DFT results

crystal & functional & ideal work of separation (W_sep) [J m⁻²] & shortest distance across the interface [Å] & interface dipole barrier [eV] \\
\hline
C2/c LuNbO4(010) on R-3m Bi2Se3(0001) & r2SCAN+rVV10 & 0.30 & 3.09 & 0.07 \\